Computed values

## Mg$_4$Ir$_3$Cu (space group #139)
DFT (r2SCAN) results
closest Mg–Ir contact distance: 2.66 Å
closest Mg–Cu contact distance: 2.69 Å

## AgZn$_4$ (space group #71)
DFT (r2SCAN) results
shortest Zn–Zn bond length: 2.66 Å
closest Ag–Zn contact distance: 2.75 Å

## Sc$_2$InAl (space group #47)
DFT (r2SCAN) results
shortest Sc–Sc bond length: 3.00 Å
closest Sc–Al contact distance: 3.04 Å
closest Sc–In contact distance: 3.10 Å

## La$_7$OsBr$_{12}$ (space group #148)
r2SCAN+rVV10 results
closest La–Os contact distance: 2.82 Å
closest La–Br contact distance: 3.02 Å

## VCrPd (space group #129)
DFT (r2SCAN) results
shortest Cr–Cr bond length: 2.55 Å
closest V–Pd contact distance: 2.58 Å

## Mg14BiSb (space group P-6m2)
DFT (r2SCAN) results
shortest Mg–Mg bond length: 3.12 Å
closest Mg–Bi contact distance: 3.19 Å
closest Mg–Sb contact distance: 3.19 Å

## ZnInP (space group #166)
DFT (r2SCAN) results
closest Zn–P contact distance: 2.42 Å
closest In–P contact distance: 2.92 Å

## Mn2FeSnO6 (space group P1)
r2SCAN+U results
closest Fe–O contact distance: 1.92 Å
closest Mn–O contact distance: 1.94 Å
closest Sn–O contact distance: 2.01 Å

## Au2O(SeO3)2 (space group Pba2)
r2SCAN+rVV10 results
closest Se–O contact distance: 1.71 Å
closest Au–O contact distance: 1.96 Å

## (BCl$_3$)(BI$_2$Cl) (space group #6)
r2SCAN+rVV10 results
closest B–Cl contact distance: 1.74 Å
closest B–I contact distance: 2.12 Å

## La5Pt2Au2 (space group Cmce)
DFT (r2SCAN) results
shortest Pt–Pt bond length: 2.95 Å
closest La–Pt contact distance: 3.04 Å
closest La–Au contact distance: 3.17 Å

## Y$_{11}$Ir$_4$Zn$_9$ (space group #65)
DFT (r2SCAN) results
closest Ir–Zn contact distance: 2.73 Å
closest Y–Ir contact distance: 2.83 Å
shortest Zn–Zn bond length: 2.90 Å
closest Y–Zn contact distance: 3.02 Å

## NiAlGe (space group #216)
DFT (r2SCAN) results
closest Ni–Al contact distance: 2.42 Å
closest Ni–Ge contact distance: 2.42 Å

## Mg$_2$PdIn$_2$ (space group #141)
DFT (r2SCAN) results
closest Mg–Pd contact distance: 2.71 Å
closest Pd–In contact distance: 2.74 Å

## Hf3Ru2Ir (space group P4/mmm)
DFT (r2SCAN) results
closest Hf–Ru contact distance: 2.80 Å
closest Hf–Ir contact distance: 2.81 Å

## Ca2NiPtO6 (space group C2/m)
DFT (r2SCAN) results
closest Ni–O contact distance: 1.90 Å
closest Pt–O contact distance: 2.01 Å
closest Ca–O contact distance: 2.25 Å

## Y$_3$Ag$_2$Au (space group #164)
DFT (r2SCAN) results
closest Y–Ag contact distance: 3.08 Å
closest Y–Au contact distance: 3.11 Å

## SrAgZn11 (space group C2/m)
DFT (r2SCAN) results
shortest Zn–Zn bond length: 2.57 Å
closest Ag–Zn contact distance: 2.59 Å
closest Sr–Zn contact distance: 3.24 Å

## NaGa4I5 (space group I4/m)
r2SCAN+rVV10 results
closest Na–I contact distance: 3.19 Å
closest Ga–I contact distance: 3.20 Å

## KPbTiCl$_6$ (space group #9)
r2SCAN+U+rVV10 results
closest Ti–Cl contact distance: 2.37 Å
closest Pb–Cl contact distance: 2.80 Å
closest K–Cl contact distance: 3.06 Å

## Na$_2$NiGaO$_4$ (space group #10)
r2SCAN+U results
closest Ni–O contact distance: 1.93 Å
closest Ga–O contact distance: 1.97 Å
closest Na–O contact distance: 2.31 Å

## Sc$_2$ZrCu$_4$Si$_4$ (space group #71)
DFT (r2SCAN) results
closest Cu–Si contact distance: 2.35 Å
closest Zr–Si contact distance: 2.80 Å
closest Sc–Si contact distance: 2.83 Å

## BaBiSe$_3$ (space group #19)
r2SCAN+rVV10 results
shortest Se–Se bond length: 2.50 Å
closest Bi–Se contact distance: 2.70 Å
closest Ba–Se contact distance: 3.19 Å

## Ca$_2$PtAu (space group #225)
DFT (r2SCAN) results
closest Ca–Au contact distance: 3.06 Å
closest Ca–Pt contact distance: 3.06 Å